Calculated properties

LaAu4Ga4 (P42/nmc)
functional: r2SCAN
energy of formation: -0.47 eV/atom

Pu2UCs3Se6 (#12)
functional: r²SCAN+rVV10
energy of formation: -1.77 eV/atom

Bi2PaRb (#166)
functional: r²SCAN+rVV10
energy of formation: -0.38 eV/atom

Ga3In5Mg3 (#189)
functional: r2SCAN
energy of formation: -0.01 eV/atom

Pb2Cs2BrCl5 (#38)
functional: r²SCAN+rVV10
energy of formation: -1.76 eV/atom

In3SrRb3I8 (#166)
functional: r²SCAN+rVV10
energy of formation: -1.24 eV/atom

niobium(IV) oxide (NbO2) (#205)
functional: PBEsol
energy of formation: -2.43 eV/atom
experiment: NbO2 (I41/a): formation enthalpy = -796.2 kJ/mol (298 K)

ScNiGe2 (Immm)
functional: r2SCAN
energy of formation: -0.62 eV/atom

MgRb2SiSe4 (#121)
functional: HSE06
energy of formation: -1.14 eV/atom

Zn2NbTi (#123)
functional: OFR2
energy of formation: -0.18 eV/atom

Ti3Ge7O20 (Cmmm)
functional: r2SCAN
energy of formation: -2.24 eV/atom

Ruddlesden–Popper Ti2Sr3O7 (#139)
functional: HSE06
energy of formation: -3.21 eV/atom

C2H12Ga2N2 (#14)
functional: HSE06+D3(BJ)
remark: doubtful: it includes the strain energy of another functional's geometry
energy of formation: -0.12 eV/atom

AlAgY (#189)
functional: r2SCAN
energy of formation: -0.45 eV/atom

U2ScNa3Te6 (#12)
functional: r²SCAN+rVV10
energy of formation: -1.23 eV/atom

Si4GeSn3 (#160)
functional: PET-OMAD-S (machine-learned potential)
energy of formation: 0.15 eV/atom

Ga2In5Au12 (#12)
functional: r2SCAN
energy of formation: -0.16 eV/atom

CrFeMgO4 (#91)
functional: r²SCAN+U
energy of formation: -2.37 eV/atom

CuBa16Ge15Si16 (#146)
functional: r2SCAN
energy of formation: -0.49 eV/atom

TlAsO4 (Cmcm)
functional: r²SCAN+rVV10
energy of formation: -1.17 eV/atom

Ru2BaSiP (#107)
functional: PBEsol
energy of formation: -0.81 eV/atom

AlPd2MgLa (#129)
functional: r2SCAN
energy of formation: -0.78 eV/atom

ScY3C2Se2 (#156)
functional: PBEsol
energy of formation: -1.21 eV/atom

Ga3AgBa (#107)
functional: RPA@r²SCAN
remark: doubtful: it includes the strain energy of another functional's geometry
energy of formation: -0.38 eV/atom